Calculations on TlPO4·H2O (space group P-1) with DFT (r2SCAN) yield a cell volume (18 atoms) of 194.2 Å³.
Calculations on ordered InAs₀.₅Sb₀.₅ (space group P4̄m2) with TPSS yield a cell volume of 130.0 Å³, a number of atoms in the cell of 4 and a volume per atom of 32.50 Å³.
With DFT (PBEsol), we obtain for CdN₂ (space group Pna2₁) a cell volume of 142.8 Å³ and a number of formula units Z of 4.
Calculations on C₆H₁₃ClN₂ (space group Cmc2₁) with r2SCAN+rVV10 yield a cell volume of 699.6 Å³ and a number of atoms in the cell of 88.
With DFT (r2SCAN), we obtain for Zr₆NiGe₂ (space group P6̄2m) a cell volume of 177.2 Å³ and a number of atoms in the cell of 9.
With TM, we obtain for L21 TiCo₂Al a cell volume (16 atoms) of 193.0 Å³.
Calculations on LiBiO₃ (space group R3̄) with DFT (r2SCAN) yield a cell volume (hexagonal axes, Z = 6) of 374.1 Å³.
Calculations on Li₃N (space group Pm3̄m) with PET-MAD-S 1.6 (machine-learned potential) yield a cell volume (Z = 1) of 57.81 Å³.
With r2SCAN+rVV10, we obtain for PCl₃ (space group Pnma) a cell volume (16 atoms) of 440.8 Å³ and a volume per atom of 27.55 Å³.
Calculations on BaSn₂S₂ (space group P3̄m1) with DFT (r2SCAN) yield a cell volume (Z = 1) of 174.7 Å³.
With DFT (PBEsol), we obtain for In₄I₂BrCl (space group Cm) a cell volume of 601.7 Å³ and a number of formula units Z of 2.
With PET-OMAD-S (machine-learned potential), we obtain for RhGe₂ (space group I4/mcm) a cell volume (Z = 4) of 185.2 Å³.
Calculations on WNi₃Cd₂ (space group P4/mmm) with MS0 yield a cell volume of 83.49 Å³ and a number of atoms in the cell of 6.
Calculations on Cs₄RbAu₅ (space group I4/m) with DFT (PBE) yield a cell volume of 1001 Å³ and a number of formula units Z of 2.
Calculations on post-perovskite NaIrO₃ with r2SCAN+rVV10 yield a cell volume (20 atoms) of 219.4 Å³ and a volume per atom of 10.97 Å³.
With MACE-MPA-0+D3(BJ) (machine-learned potential), we obtain for Cu₂ZnO₄ (space group I4₁/amd) a cell volume (28 atoms) of 316.6 Å³ and a volume per atom of 11.31 Å³.
Calculations on RuSe₂ (space group P4₂/mnm) with LAK yield a cell volume (Z = 2) of 128.1 Å³.
Calculations on KSnAs (space group P6₃mc) with r2SCAN+rVV10 yield a cell volume (Z = 2) of 185.9 Å³ and a volume per atom of 30.99 Å³.
Calculations on Li2AsPSe4 (space group P1) with PET-MAD-S 1.6 (machine-learned potential) yield a cell volume (8 atoms) of 178.8 Å³.
With PET-MAD-S 1.6 (machine-learned potential), we obtain for Mg₃Zn₂CdS₃Se₃ (space group Cm) a cell volume (Z = 2) of 567.8 Å³.
Calculations on berthierite (FeSb₂S₄) with DFT-LDA yield a cell volume of 525.9 Å³ and a number of formula units Z of 4.
With MACE-MPA-0 (machine-learned potential), we obtain for Mg₂SnSiN₄ (space group I4̄) a cell volume of 201.8 Å³ and a number of formula units Z of 2.
Calculations on Ta2VNbC2 (space group P3m1) with revPBE yield a cell volume of 80.85 Å³ and a number of formula units Z of 1.
With DFT (PBE), we obtain for Si₃C (space group R3m) a cell volume (hexagonal axes) of 178.0 Å³, a number of formula units Z of 3 and a volume per atom of 14.83 Å³.
Calculations on double perovskite Ba₂ErTaO₆ with MACE-MPA-0 (machine-learned potential) yield a cell volume (Z = 4) of 614.0 Å³.
Calculations on MnPt₆Cu₅ (space group P2/m) with DFT (r2SCAN) yield a cell volume of 164.0 Å³, a number of atoms in the cell of 12 and a volume per atom of 13.67 Å³.
Calculations on BaCr₂Te₄ (space group Pnma) with r2SCAN+rVV10 yield a cell volume (28 atoms) of 817.3 Å³.
Calculations on Mg₄Ag₃ (space group I4/mmm) with DFT (PBEsol) yield a cell volume of 256.2 Å³ and a number of atoms in the cell of 14.
Calculations on Rb₂TeBr₆ (space group I4/m) with vdW-DF3-opt1 yield a cell volume (18 atoms) of 601.4 Å³.
Calculations on Sc₂PdGe (space group P2₁/m) with DFT (r2SCAN) yield a cell volume of 153.1 Å³ and a number of formula units Z of 2.
Calculations on Hf₁₀SnO₂₁ (space group P1̄) with DFT (r2SCAN) yield a cell volume (64 atoms) of 764.8 Å³ and a volume per atom of 11.95 Å³.
Calculations on CaAlSi (space group Pnma) with DFT (r2SCAN) yield a cell volume (12 atoms) of 261.0 Å³ and a volume per atom of 21.75 Å³.